Na₂CoSi₄O₁₀ (space group P-1) by r²SCAN+U -> single-crystal elastic constant C44 31.1 GPa, single-crystal elastic constant C55 35.6 GPa, single-crystal elastic constant C66 37.6 GPa, single-crystal elastic constant C14 2.1 GPa, single-crystal elastic constant C15 -10.7 GPa, single-crystal elastic constant C16 -7.3 GPa
Mg₄La (space group I4/m) by PET-MAD-S 1.6 (machine-learned potential) -> min. optical phonon freq. at Γ (imag. as negative) 78.32 1/cm